DFT results

CaCoTeO6 (C2) was studied in r2SCAN+U, where its spontaneous magnetization equals 0.11 T.
Within DFT-r2SCAN, AgPbO2 (R-3m) is found to have an absolute reflectance anisotropy between polarizations at 633 nm of 6 points and a CIELAB a* − b* of 1.0.
Within PBEsol+DMFT, triclinic CuZrF6 (P-1, No. 2) is found to have a max. long-lived d moment (PM state) of 0.966 Bohr magnetons and a max. instantaneous d moment of 0.986 Bohr magnetons.
An oxygen-site vacancy in monoclinic Zn4V2O9 (P21, No. 4) (Wyckoff position 2a (0.01, 0.18, 0.08)) was studied in r2SCAN with HSE06 band edges (remark: further charges may be stable), where its zero-phonon energy for hole capture at a centre of charge +1 equals 2.56 eV, its reorganization energy for hole capture by the q = +1 defect equals 0.86 eV, its average phonon energy ⟨ħω⟩ for hole trapping at a defect of charge +1 equals 72 meV, its lower bound on the HR factor for hole capture at charge +1 equals 12.0, its ΔE_b (classical, nonradiative hole capture, q = +1) equals 0.83 eV and its vertical emission energy for radiative hole capture by the +1 state equals 1.70 eV.
Within DFT-r2SCAN, tetragonal CaHgSi2P4 (I-4, No. 82) is found to have an E_f of -0.39 eV/atom.
Within DFT-r2SCAN, orthorhombic La5CoAu2 (Pbam, No. 55) is found to have a real part of the dielectric constant at a wavelength of 633 nm of -6.5 and an imaginary relative permittivity (2nk) at 633 nm of 20.
CaCu2 (P6/mmm) was studied in DFT-r2SCAN, where its color coordinate L* equals 80, its a* (CIELAB colour) equals 0.00, its b* coordinate in CIELAB colour space equals 4 and its chroma in the CIE L*a*b* colour space equals 4.
Within DFT-HSE06, tetragonal BeCdSe2 (I-42d, No. 122) is found to have a cell parameter a of 5.720 Å, a c-axis length of 10.81 Å, a density of 5.246 g/cm3 and a nearest-neighbor distance averaged over all atoms of 2.348 Å.